compound & symmetry & functional & result \\
\hline
Ag2VF6 & P42/mnm & r2SCAN+U & cell volume V 271.8 Å³; number of atoms in the cell 18 \\
Ca3In2O6 & I4/mmm & HSE06 & cell volume V (Z = 2) 318.6 Å³; volume per atom 14.48 Å³ \\
AgHgSI & Pmc21 & r²SCAN & cell volume V (8 atoms) 241.6 Å³ \\
MgCdS2 & P3m1 & PBE & cell volume V (4 atoms) 98.22 Å³ \\
monoclinic C₁₆H₁₂BrN & C2, no. 5 & r2SCAN+rVV10 & cell volume V (120 atoms) 1234 Å³ \\
orthorhombic Li₂HOI & Pnma, no. 62 & SevenNet-l3i5 (machine-learned potential) & cell volume V (Z = 4) 396.4 Å³; volume per atom 19.82 Å³ \\
monoclinic Ba₆Zn₂P & P2₁/c, no. 14 & r²SCAN & cell volume V 850.3 Å³; number of atoms in the cell 18; volume per atom 47.24 Å³ \\
tetragonal Mg₄P₂O & I4/mmm, no. 139 & r2SCANh & cell volume V 215.6 Å³; number of formula units Z 2 \\
D0a MoNi₃ & - & r²SCAN & cell volume V (8 atoms) 92.32 Å³ \\
rhombohedral RbBiIn₂I₆ & R3, no. 146 & r²SCAN & cell volume V (hexagonal axes, 30 atoms) 1470 Å³ \\
PtSbTe & Pmn21 & mBEEF & cell volume V (Z = 2) 144.8 Å³; volume per atom 24.14 Å³ \\
tetragonal NbCr₆Mo & P4/mmm, no. 123 & PET-OMat-S (machine-learned potential) & cell volume V (Z = 1) 103.8 Å³ \\
monoclinic MgCd₃SeSTe₂ & Cm, no. 8 & r²SCAN & cell volume V (16 atoms) 483.3 Å³ \\
orthorhombic Ti₂GeO₆ & C222, no. 21 & SevenNet-l3i5+D3(BJ) (machine-learned potential) & cell volume V 340.6 Å³; number of formula units Z 2; volume per atom 18.92 Å³ \\
cubic LiPb₂ReO₆ & Fm3̄m, no. 225 & PBEsol & cell volume V (40 atoms) 489.1 Å³; volume per atom 12.23 Å³ \\
B2 YZn & Pm-3m & LDA & cell volume V 41.74 Å³; number of formula units Z 1; volume per atom 20.87 Å³ \\
SnPdTe3S & Cm & BEEF-vdW & cell volume V (12 atoms) 323.7 Å³ \\
hexagonal CuTiN₂ & P6₃/mmc, no. 194 & SevenNet-l3i5 (machine-learned potential) & cell volume V 75.10 Å³; number of atoms in the cell 8; volume per atom 9.388 Å³ \\
cubic MgIr₂S₄ & Fd3̄m, no. 227 & r2SCAN+rVV10 & cell volume V (56 atoms) 1037 Å³ \\
tetragonal In₂SbTe & P4/mmm, no. 123 & r²SCAN & cell volume V (Z = 1) 116.1 Å³; volume per atom 29.02 Å³ \\
tetragonal CuInGeS₄ & I4̄, no. 82 & PBEsol & cell volume V (14 atoms) 304.4 Å³; volume per atom 21.74 Å³ \\
rhombohedral In₄NAs₂Sb & R3m, no. 160 & PET-OMat-S (machine-learned potential) & cell volume V (hexagonal axes, Z = 3) 662.5 Å³; volume per atom 27.60 Å³ \\
orthorhombic TiHf₂VO₈ & C222, no. 21 & r²SCAN & cell volume V 301.2 Å³; number of formula units Z 2 \\
hexagonal Cd₂Cu₃Ga & P6₃/mmc, no. 194 & r²SCAN & cell volume V 178.0 Å³; number of atoms in the cell 12; volume per atom 14.83 Å³ \\